PET-OMAD-S (machine-learned potential) gives cubic Hf4B3C (space group Pm-3m) a volume of the unit cell (Z = 1) of 107.1 Å³.
r2SCAN gives PdGaO2 (space group R-3m) a volume of the unit cell (hexagonal axes) of 135.3 Å³, a number of formula units Z of 3 and a volume per atom of 11.27 Å³.
PET-MAD-S 1.6 (machine-learned potential) predicts that monoclinic MgZnGa (space group C2/m) has a volume of the unit cell of 210.2 Å³ and a number of formula units Z of 4.
PET-OMAD-S (machine-learned potential) predicts that tetragonal PtSe (space group P4_2/mmc) has a volume of the unit cell of 85.27 Å³ and a number of formula units Z of 2.
SevenNet-l3i5 (machine-learned potential) gives trigonal Cs2RuF6 (space group P-3m1) a volume of the unit cell of 177.1 Å³ and a number of atoms in the cell of 9.
r2SCAN gives rhombohedral Cu5Sn (space group R32) a volume of the unit cell (hexagonal axes) of 236.5 Å³ and a number of atoms in the cell of 18.
PBE gives cubic Co2MnAl (space group Fm-3m) a volume of the unit cell of 184.8 Å³ and a number of atoms in the cell of 16.
PBEsol predicts that monoclinic WNbGeSi3 (space group Pm) has a volume of the unit cell of 171.5 Å³ and a number of formula units Z of 2.
r2SCAN predicts that cubic HfTa3C4 (space group Pm-3m) has a volume of the unit cell of 91.12 Å³ and a number of atoms in the cell of 8.
LDA predicts that orthorhombic ordered Ta1.5Nb0.5W (space group Cmm2) has a volume of the unit cell (12 atoms) of 198.3 Å³ and a volume per atom of 16.53 Å³.
PET-OMAD-S (machine-learned potential) gives In2GaPSb2 (space group I-4m2) a volume of the unit cell (12 atoms) of 351.9 Å³.
PBEsol gives tetragonal ordered CuS0.5Te0.5 (space group I-42d) a volume of the unit cell (16 atoms) of 323.0 Å³ and a volume per atom of 20.18 Å³.
r2SCAN+SOC predicts that Ag2ZnSnS4 (space group Pmc21) has a volume of the unit cell (16 atoms) of 369.4 Å³.
HSE06 gives orthorhombic Cs3Cu2I5 (space group Pnma) a volume of the unit cell of 1808 Å³, a number of atoms in the cell of 40 and a volume per atom of 45.19 Å³.
r2SCAN gives orthorhombic TbY2Ni (space group Pnma) a volume of the unit cell (16 atoms) of 424.3 Å³ and a volume per atom of 26.52 Å³.
PET-OMAD-S (machine-learned potential) gives tetragonal CuHg2BS4 (space group I-4) a volume of the unit cell of 299.1 Å³ and a number of formula units Z of 2.
r2SCAN+rVV10 gives RbNa2AcCl6 (space group R3) a volume of the unit cell (hexagonal axes, Z = 3) of 882.6 Å³ and a volume per atom of 29.42 Å³.
PBEsol predicts that RhAg8 (space group I4/mmm) has a volume of the unit cell (18 atoms) of 292.4 Å³ and a volume per atom of 16.24 Å³.
HSE06+D3 gives SbSi3Te6 (space group P-31m) a volume of the unit cell (20 atoms) of 600.6 Å³.
LDA predicts that GeBi3SbTe7 (space group P3m1) has a volume of the unit cell of 372.2 Å³ and a number of formula units Z of 1.
PBEsol predicts that orthorhombic Nb5Pt (space group Cmmm) has a volume of the unit cell (12 atoms) of 203.9 Å³ and a volume per atom of 16.99 Å³.
r2SCAN gives tetragonal In2AlP2As (space group I-4m2) a volume of the unit cell (Z = 2) of 295.7 Å³ and a volume per atom of 24.64 Å³.
r2SCAN predicts that tetragonal Eu2ZnSi2O7 (space group P-42_1m) has a volume of the unit cell (24 atoms) of 329.0 Å³.
r2SCAN gives orthorhombic LaCoSi2 (space group Cmcm) (remark: doubtful) a volume of the unit cell of 288.6 Å³ and a number of formula units Z of 4.